With DFT (PBEsol), we obtain for a neutral Sc-on-Zn antisite (site 3 of 3) in Sc4AgZn5 (P4/mmm) (40-atom cell) an electronic DOS in a window of about ±0.4 eV centered on the Fermi energy of 0.803 states/eV per atom.

With vdW-DF-cx, we obtain for Ag substituting for Ir (site 2 of 3) in Ir5Rh4Co (P4/mmm) (20% Ag) an electronic DOS in a window of about ±0.4 eV centered on the Fermi energy of 1.208 states/eV per atom, a degree of spin polarisation around E<sub>F</sub> of -5.72 %, a cell spin magnetic moment of 1.624 Bohr magnetons and a largest atomic spin magnetic moment of 1.474 Bohr magnetons.

Calculations on HfMoTe4 (P2) with SCAN yield an electronic DOS in a window of about ±0.4 eV centered on the Fermi energy of 0.609 states/eV per atom.

With DFT (r2SCAN), we obtain for orthorhombic Sc-Pd-Zn-Ga compound ScPd<sub>4</sub>ZnGa<sub>2</sub> (Immm, no. 71) an electronic DOS in a window of about ±0.4 eV centered on the Fermi energy of 0.350 states/eV per atom and an energy relative to the P4/mmm ordering with 100% unlike pairs of 17.67 meV atom⁻¹.